formula & space group & theory & result \\
\hline
D03 Fe$_{3}$Ge & - & r2SCAN+rVV10 & unit cell volume 188.2 Å³; number of formula units Z 4 \\
CoCu & P3m1 & DFT-PBE & unit cell volume (Z = 4) 92.02 Å³ \\
Cu2ScAlO4 & P-3m1 & AM05 & unit cell volume 90.50 Å³; number of formula units Z 1; volume per atom 11.31 Å³ \\
Ag2HgSiTeS3 & Cm & r2SCAN+rVV10 & unit cell volume (Z = 2) 379.8 Å³ \\
Cs$_{2}$NaCoF$_{6}$ & R$\bar{3}$m & DFT-PBEsol & unit cell volume (hexagonal axes) 1008 Å³; number of formula units Z 6 \\
SrPbTi$_{2}$O$_{6}$ & Pmm2 & DFT-HSE06 & unit cell volume 123.6 Å³; number of atoms in the cell 10 \\
BaSnF6 & R-3m & DFT-r2SCAN & unit cell volume (hexagonal axes, 24 atoms) 362.2 Å³ \\
W$_{3}$Ni & P$\bar{1}$ & DFT-r2SCAN & unit cell volume (Z = 20) 1162 Å³; volume per atom 14.53 Å³ \\